DFT results

Within r2SCAN+U, NiMnO2F2 (P2/c) is found to have a maximum integrated spin magnetization within an atomic sphere of 2.51 μB.